crystal  symmetry  functional  result
AgAsS<sub>2</sub>  R-3  r2SCAN meta-GGA  square root of the 1D mean-square displacement of S at 0 K 5.7 pm; square root of the 1D mean-square displacement of S at 300 K 13.3 pm; square root of the 1D mean-square displacement of As at 0 K 4.7 pm; square root of the 1D mean-square displacement of As at 300 K 12.8 pm; square root of the 1D mean-square displacement of Ag at 0 K 5.5 pm; square root of the 1D mean-square displacement of Ag at 300 K 17.4 pm
Sr<sub>2</sub>ZrO<sub>4</sub>  Pbam  r2SCAN meta-GGA  square root of the 1D mean-square displacement of O at 0 K 5.6 pm; square root of the 1D mean-square displacement of O at 300 K 8.0 pm; square root of the 1D mean-square displacement of Sr at 0 K 3.8 pm; square root of the 1D mean-square displacement of Sr at 300 K 7.7 pm; square root of the 1D mean-square displacement of Zr at 0 K 3.5 pm; square root of the 1D mean-square displacement of Zr at 300 K 7.5 pm
spinel ZnGa2O4  Fd-3m  r2SCAN meta-GGA  square root of the 1D mean-square displacement of O at 0 K 5.0 pm; square root of the 1D mean-square displacement of O at 300 K 6.6 pm; square root of the 1D mean-square displacement of Zn at 0 K 3.9 pm; square root of the 1D mean-square displacement of Zn at 300 K 6.8 pm; square root of the 1D mean-square displacement of Ga at 0 K 3.5 pm; square root of the 1D mean-square displacement of Ga at 300 K 6.0 pm
BiRuS  P2<sub>1</sub>/c  r2SCAN meta-GGA  square root of the 1D mean-square displacement of S at 0 K 4.4 pm; square root of the 1D mean-square displacement of S at 300 K 6.6 pm; square root of the 1D mean-square displacement of Ru at 0 K 3.1 pm; square root of the 1D mean-square displacement of Ru at 300 K 5.6 pm; square root of the 1D mean-square displacement of Bi at 0 K 2.9 pm; square root of the 1D mean-square displacement of Bi at 300 K 6.4 pm